With HSE06, we obtain for szomolnokite (FeSO4·H2O) (space group C2/c, no. 15) a calculated least direct gap of 4.34 eV. With HSE06, we obtain for TlCs4Br5 (space group I4, no. 79) a calculated least direct gap of 4.77 eV, a calculated band gap with spin-orbit coupling of 4.37 eV and a calculated least direct gap with spin-orbit coupling of 4.37 eV.